First-principles data

Crystal, Space group, Functional, Largest atomic spin magnetic moment [μ_B]
chromium molybdenum oxide (Cr₂MoO₆), "Aea2, no. 41", r2SCAN, 2.890